Simulation summary

Compound; Space group; Theory; Remark; Result; measured
CeNiIn4; Cmcm; r2SCAN meta-GGA; -; "Ni–In nearest-neighbor distance 2.52 angstrom; distance between nearest indium atoms 2.91 angstrom; Ce–In nearest-neighbor distance 3.25 angstrom"; -
Ni8RhTe8; Fm-3m; r2SCAN meta-GGA; -; "Ni 3d orbital occupancy per atom 8.9; EF-referenced center of mass of the occupied Ni 3d partial DOS -2.20 eV; Rh 4d orbital occupancy per atom 8.3; EF-referenced center of mass of the occupied Rh 4d partial DOS -3.26 eV; Te 5s orbital occupancy per atom 1.8; EF-referenced center of mass of the occupied Te 5s partial DOS -12.48 eV"; -
TiV2O4; Fd-3m; r2SCAN meta-GGA; -; "modulus of elasticity in shear 64 GPa; tensile modulus 171 GPa"; -
TaMo2Te4Se2; R3m; r2SCAN+rVV10; metallic, and in good metals electrons carry most of the heat; "Pugh's ductility index (B/G) 1.47; longitudinal acoustic velocity 3.19 km s⁻¹; sound velocity vT (shear mode) 1.90 km s⁻¹; Debye sound velocity vD 2.11 km s⁻¹; θ_Debye 216 K; κ_min 0.46 W/(m·K)"; -
RbCa(NH2)3; C2/c; r2SCAN meta-GGA; has imaginary modes; "lowest phonon frequency ω_min (imaginary shown as negative) -35 cm-1; maximum phonon frequency 3494 cm-1"; -
WRuAg2; Cmcm; DFT (PBEsol); -; lowest zone-center optical phonon frequency (negative if imaginary) -60.02 cm-1; -
spinel CuInSnS4; Imma; r2SCAN meta-GGA; -; "energy above the ground-state hull 0.0 meV per atom; cohesive energy 3.65 eV per atom; mass density 4.85 g/cm³; DFT+SOC formation energy -0.590 eV per atom"; CuInSnS4 (cubic, Fd-3m): density = 4.906 g/cm³ (calculated from X-ray cell)
non-crystalline SiO2-MgO (molar ratio 58:42); -; r2SCAN+rVV10; a learned potential made the glass; "ρ 2.690 g/cm³; tensile modulus 92.500 GPa; average cation coordination number 4.341; average bond length 1.812 angstrom; formation energy relative to the pure elements -2.977 eV per atom"; -
BaMg2BiSb; P3m1; r2SCAN+rVV10 and r2SCAN; -; "electron Fröhlich parameter αe 0.696; conduction-band polaron binding energy 14 meV; electron-polaron mass m_pol 0.40 m_0; hole polaron coupling constant (Froehlich alpha) 0.611; polaron binding energy for holes 13 meV; effective mass of the hole polaron 0.42 m_0"; -
Ta2PdSe6; C2/m; r2SCAN+rVV10; -; elastic constant C46 -5.6 GPa; -
Pd5TlSe; P4/mmm; r2SCAN meta-GGA; -; "spectral reflectance R(λ) at 450 nm 55 %; spectral reflectance R(λ) at 550 nm 59 %; spectral reflectance R(λ) at 633 nm 61 %; spectral reflectance R(λ) at 650 nm 62 %"; -
Li2Mn3RhO8; C2/m; r2SCAN+U; -; calculated energy band gap 0.41 eV; -
CsFe2Sb2; I4/mmm; TM; doubtful: the cells may differ in a second way, such as a distortion that only some of them made, so their differences needn't come from the stated change; net magnetic moment μ 0.77 μ_B/atom; -
BaGaSbS4; P21/m; r2SCAN+rVV10; -; energy separation ΔE to the next valence band 0.02 eV; -
antimony trisulfide; C2/m; HSE06 hybrid DFT; -; calculated energy band gap 1.76 eV; Sb2S3 (orthorhombic): band gap = 1.7 eV (0 K, approximate)
La2NiGe; Pnma; r2SCAN meta-GGA; -; "La 5d orbital occupancy per atom 2.2; EF-referenced center of mass of the occupied La 5d partial DOS -1.88 eV; La 4f orbital occupancy per atom 0.2; EF-referenced center of mass of the occupied La 4f partial DOS -1.39 eV; Ni 3d orbital occupancy per atom 8.8; EF-referenced center of mass of the occupied Ni 3d partial DOS -1.87 eV"; -